Simulation summary

| Crystal | Space group | Case | Method | Result | measured |
|---|---|---|---|---|---|
| FeRhAl2 | P4/mmm | - | r2SCAN+DMFT at 600 K with a fixed double counting, paramagnetic | paramagnetic DMFT band gap 0.0 eV; largest unscreened (instantaneous) local moment along one axis within DMFT 1.68 μ_B; largest long-lived local moment along one axis in paramagnetic DMFT 0.50 μ_B | - |
| Nb6Mn6Ge3SiBAs | P3 | double counting: fixed, bands: r2scan, kelvin: 600 | r2SCAN+DMFT at 600 K with a fixed double counting, paramagnetic | paramagnetic DMFT band gap 0.0 eV; largest long-lived local moment along one axis in paramagnetic DMFT 0.86 μ_B; largest unscreened (instantaneous) local moment along one axis within DMFT 2.18 μ_B | - |
| Fe2Rh | Cmmm | - | r2SCAN+DMFT at 600 K with a fixed double counting, paramagnetic | paramagnetic DMFT band gap 0.0 eV; largest unscreened (instantaneous) local moment along one axis within DMFT 2.80 μ_B; largest long-lived local moment along one axis in paramagnetic DMFT 2.57 μ_B | - |
| V3AlC2 | P63/mmc | - | PBEsol+DMFT at 600 K with a fixed double counting, paramagnetic | paramagnetic DMFT band gap 0.0 eV; DFT+DMFT mass enhancement factor 1.22; DMFT electronic specific heat coefficient per formula unit 8.0 mJ/(mol K²); largest unscreened (instantaneous) local moment along one axis within DMFT 1.78 μ_B; largest long-lived local moment along one axis in paramagnetic DMFT 0.15 μ_B | - |
| Co2Rh | Fd-3m | - | r2SCAN+DMFT at 600 K with a fixed double counting, paramagnetic | paramagnetic DMFT band gap 0.0 eV; largest unscreened (instantaneous) local moment along one axis within DMFT 1.60 μ_B; largest long-lived local moment along one axis in paramagnetic DMFT 0.78 μ_B | - |
| L21 Co2CrAl | - | - | r2SCAN+DMFT at 600 K with a fixed double counting, paramagnetic | paramagnetic DMFT band gap 0.0 eV; largest unscreened (instantaneous) local moment along one axis within DMFT 2.68 μ_B; largest long-lived local moment along one axis in paramagnetic DMFT 1.98 μ_B | band gap 0 eV (L2_1, metallic, no gap) |
| La2Ni17 | P6/mmm | double counting: fixed, bands: r2scan, kelvin: 600 | r2SCAN+DMFT at 600 K with a fixed double counting, paramagnetic | paramagnetic DMFT band gap 0.0 eV; largest long-lived local moment along one axis in paramagnetic DMFT 0.40 μ_B | - |
| Fe3Si | Fm-3m | - | PBEsol+DMFT at 600 K with a fixed double counting, paramagnetic | paramagnetic DMFT band gap 0.0 eV; largest unscreened (instantaneous) local moment along one axis within DMFT 2.62 μ_B; largest long-lived local moment along one axis in paramagnetic DMFT 2.36 μ_B | band gap 0 eV (metallic, no gap) |
| V5CrGa3N3 | P31m | double counting: following, bands: pbesol, kelvin: 600 | PBEsol+DMFT at 600 K, paramagnetic | paramagnetic DMFT band gap 0.0 eV; largest long-lived local moment along one axis in paramagnetic DMFT 1.87 μ_B; largest unscreened (instantaneous) local moment along one axis within DMFT 2.66 μ_B | - |
| LiV3Rh4Sb3Te | P-43m | double counting: fixed, bands: pbesol, kelvin: 600 | PBEsol+DMFT at 600 K with a fixed double counting, paramagnetic | paramagnetic DMFT band gap 0.0 eV; DFT+DMFT mass enhancement factor 1.56; DMFT electronic specific heat coefficient per formula unit 35.9 mJ/(mol K²); largest long-lived local moment along one axis in paramagnetic DMFT 0.63 μ_B; largest unscreened (instantaneous) local moment along one axis within DMFT 2.00 μ_B | - |
| Pd2Pt2In | C2/c | - | r2SCAN+DMFT at 600 K with a fixed double counting, paramagnetic | paramagnetic DMFT band gap 0.0 eV; DFT+DMFT mass enhancement factor 1.00; DMFT electronic specific heat coefficient per formula unit 6.2 mJ/(mol K²); largest unscreened (instantaneous) local moment along one axis within DMFT 0.68 μ_B; largest long-lived local moment along one axis in paramagnetic DMFT 0.00 μ_B | - |
| La12CoNi6 | Im-3 | double counting: fixed, bands: pbesol, kelvin: 600 | PBEsol+DMFT at 600 K with a fixed double counting, paramagnetic | paramagnetic DMFT band gap 0.0 eV; DFT+DMFT mass enhancement factor 2.03; DMFT electronic specific heat coefficient per formula unit 98.1 mJ/(mol K²); largest long-lived local moment along one axis in paramagnetic DMFT 1.57 μ_B; largest unscreened (instantaneous) local moment along one axis within DMFT 1.87 μ_B | - |
| MnFe | Pmma | - | PBEsol+DMFT at 600 K with a fixed double counting, paramagnetic | paramagnetic DMFT band gap 0.0 eV; largest unscreened (instantaneous) local moment along one axis within DMFT 3.48 μ_B; largest long-lived local moment along one axis in paramagnetic DMFT 3.22 μ_B | - |
| Ti3Al5 | Pmmm | - | r2SCAN+DMFT at 600 K with a fixed double counting, paramagnetic | paramagnetic DMFT band gap 0.0 eV; DFT+DMFT mass enhancement factor 1.19; DMFT electronic specific heat coefficient per formula unit 11.3 mJ/(mol K²); largest unscreened (instantaneous) local moment along one axis within DMFT 1.62 μ_B; largest long-lived local moment along one axis in paramagnetic DMFT 0.23 μ_B | - |
| FeAlSi | P4/nmm | double counting: fixed, bands: pbesol, kelvin: 600 | PBEsol+DMFT at 600 K with a fixed double counting, paramagnetic | paramagnetic DMFT band gap 0.0 eV; DFT+DMFT mass enhancement factor 1.24; DMFT electronic specific heat coefficient per formula unit 4.5 mJ/(mol K²); largest long-lived local moment along one axis in paramagnetic DMFT 0.19 μ_B; largest unscreened (instantaneous) local moment along one axis within DMFT 1.60 μ_B | - |
| Ba4Nb3O10 | I4/mmm | double counting: following, kelvin: 600 | r2SCAN+DMFT at 600 K, paramagnetic | paramagnetic DMFT band gap 0.0 eV | - |
| ScCo2 | Fd-3m | - | r2SCAN+DMFT at 600 K with a fixed double counting, paramagnetic | paramagnetic DMFT band gap 0.0 eV | band gap 0 eV (MgCu2 type, a metal, no gap) |
| Zr4MoC5 | R-3m | - | r2SCAN+DMFT at 600 K with a fixed double counting, paramagnetic | paramagnetic DMFT band gap 0.0 eV; DFT+DMFT mass enhancement factor 1.09; DMFT electronic specific heat coefficient per formula unit 7.5 mJ/(mol K²); instantaneous local moment (DFT+DMFT) 1.75 μ_B; long-lived local magnetic moment (DMFT) 0.12 μ_B | - |
| orthorhombic CeVO3 | - | - | PBEsol+DMFT at 600 K with no 4f levels on trivalent Ce, paramagnetic | paramagnetic DMFT band gap 0.8 eV; instantaneous local moment (DFT+DMFT) 2.132 μ_B; long-lived local magnetic moment (DMFT) 1.92 μ_B | - |
| LaMn2P2 | I4/mmm | - | r2SCAN+DMFT at 600 K with a fixed double counting, paramagnetic | paramagnetic DMFT band gap 0.0 eV; largest unscreened (instantaneous) local moment along one axis within DMFT 2.90 μ_B; long-lived local magnetic moment (DMFT) 2.36 μ_B | - |
| Ni2Pd5Cu4Au | P-3m1 | - | r2SCAN+DMFT at 600 K with a fixed double counting, paramagnetic | paramagnetic DMFT band gap 0.0 eV | - |